When monoclinic TlCdAsTe3 [Pc] is calculated with r²SCAN, the magnetic moment per atom is 0.00 μB per atom.
We ran r²SCAN on rhombohedral CaHgO2 [R-3m] and found that its magnetic moment per atom is 0.00 μB per atom.
We ran r²SCAN on TiO2-II [Pbcn] and found that its magnetic moment per atom is 0.00 μB per atom.
We ran r²SCAN on orthorhombic TaO(AsO4) [Pca21] and found that its magnetic moment per atom is 0.00 μB per atom.
We ran r²SCAN on orthorhombic LiCuAsO4 [Imma] and found that its magnetic moment per atom is 0.00 μB per atom.
We ran r2SCAN+rVV10 on monoclinic Ga2SnGeO2(BO3)2 [P21/m] and found that its magnetic moment per atom is 0.00 μB per atom.
When tetragonal La2Au3Sn6 [I4mm] is calculated with r²SCAN, the magnetic moment per atom is 0.00 μB per atom.
When trigonal Bi4MgTe7 [P-3m1] is calculated with r2SCAN+rVV10, the magnetic moment per atom is 0.00 μB per atom.
We ran GGA-PBE on orthorhombic Y3Ni2In [Amm2] and found that its magnetic moment per atom is 0.00 μB per atom.
We ran r2SCAN+rVV10 on rhombohedral Hg3(BO3)2 [R-3c] and found that its magnetic moment per atom is 0.00 μB per atom.
We ran r²SCAN on LuPd2Si2 [I4/mmm] and found that its magnetic moment per atom is 0.00 μB per atom.
When monoclinic FeCo2Ni3Pd2 [Pm] is calculated with vdW-DF-cx, the magnetic moment per atom is 1.10 μB per atom.
When cubic Tl2ZrF6 [Fm-3m] is calculated with r2SCAN+rVV10, the magnetic moment per atom is 0.00 μB per atom.
When tetragonal Fe6AlSi [P4/mmm] is calculated with r²SCAN, the magnetic moment per atom is 1.80 μB per atom. As measured, Fe3Al0.5Si0.5 (alloy) has a saturation moment per atom of 1.38 μB (10 K, spontaneous magnetisation, vibrating sample magnetometer).
When orthorhombic CaFeO3 is calculated with r2SCAN+rVV10 (remark: the magnetic order is undecided), the magnetic moment per atom is 0.76 μB per atom.
When tetragonal Fe6Zn2C [P4/mmm] is calculated with r²SCAN, the magnetic moment per atom is 1.64 μB per atom.